Computed values

Calculations on BePb$_3$S$_4$ (I$\bar{4}$2m) with PBEsol yield a hole mass (harmonic mean over directions) of 0.484 m_e.